Calculated properties

compound; space group; case; theory; lowest Γ-point phonon frequency excluding acoustic modes (imaginary reported as negative) [1/cm]
FrYSe2; R-3m; uniaxial strain ∥ [11-20]: +0.8%; HSE06 hybrid DFT; 46.12